First-principles data

compound	symmetry	method	remark	result
ZrPd	P4/nmm	DFT-PBEsol	-	unit cell volume 72.46 Å³; number of atoms in the cell 4; volume per atom 18.11 Å³
GaIn3P3As	Cm	DFT-HSE06	-	unit-cell volume 399.0 Å³; number of formula units Z 2
Al3Ga5P4As4	P-1	DFT-HSE06	doubtful: this method may have relaxed the cell to another structure than the given one	unit cell volume 298.7 Å³; number of atoms in the cell 16
Rb2KYF6	Fm-3m	DFT (LDA)	-	volume of the conventional unit cell 749.0 Å³; number of atoms in the cell 40